Within r2SCAN, DyBi2O4I (P4/mmm, No. 123) is found to have a constant-volume heat capacity (Cv, 50 K) of 56.0 J/(mol K), a constant-volume heat capacity (Cv, 100 K) of 99.2 J/(mol K), a constant-volume heat capacity (Cv, 200 K) of 149.6 J/(mol K), a constant-volume heat capacity (Cv, 298 K) of 172.0 J/(mol K), a constant-volume heat capacity (Cv, 600 K) of 192.0 J/(mol K) and a constant-volume heat capacity (Cv, 1000 K) of 196.8 J/(mol K).
WMo2Te2S4 (P3m1, No. 156) was studied in r²SCAN+rVV10, where its E_hull equals 86 meV per atom, its atomization energy per atom equals 4.84 eV atom⁻¹, its total density of states (TDOS) at EF equals 0.07 per eV per atom, its unenhanced Sommerfeld coefficient γ equals 1.35 mJ/(mol K²), its crystal density equals 6.69 g/cm³ and its energy of formation including the spin-orbit interaction equals -0.640 eV atom⁻¹.
Within PBEsol+DMFT, SrPdAs (I4_1md, No. 109) is found to have a Sommerfeld coefficient of 2.718 mJ/(mol K²).
Within r2SCAN, kingstonite (Rh3S4) (C2/m, No. 12) is found to have an E_hull of 0.0 meV per atom, an atomization energy per atom of 4.64 eV atom⁻¹, a total density of states (TDOS) at EF of 0.21 per eV per atom, an unenhanced Sommerfeld coefficient γ of 3.43 mJ/(mol K²) and a crystal density of 6.48 g/cm³.
Within r2SCAN, ZrMoSi (Pnma, No. 62) is found to have a lowest ω_opt(Γ) (< 0 if imaginary) of 131.8 cm⁻¹, a mean coefficient of linear thermal expansion at T = 300 K of 6.134 ppm/K, an average Grüneisen parameter at 300 K of 1.563, a CP(T = 300 K) of 67.77 J/(mol K) and an absolute entropy at 298.15 K of 75.60 J/(mol K).
Within r2SCAN, Ba2BiRhO6 (Fm-3m) is found to have an E_hull of 65 meV per atom, an atomization energy per atom of 4.75 eV atom⁻¹, a total density of states (TDOS) at EF of 0.55 per eV per atom, an unenhanced Sommerfeld coefficient γ of 13.0 mJ/(mol K²), a crystal density of 7.51 g/cm³ and an energy of formation including the spin-orbit interaction of -1.816 eV atom⁻¹.
Within r2SCAN, Hf3Zr2In2 (C2/m, No. 12) is found to have an E_hull of 37 meV per atom, an atomization energy per atom of 5.26 eV atom⁻¹, a total density of states (TDOS) at EF of 0.75 per eV per atom, an unenhanced Sommerfeld coefficient γ of 12.32 mJ/(mol K²), a crystal density of 10.15 g/cm³ and an energy of formation including the spin-orbit interaction of -0.223 eV atom⁻¹.
Co3Ni (P63/mmc) (at 8 GPa) was studied in PBEsol+DMFT, where its Sommerfeld coefficient equals 75.88 mJ/(mol K²).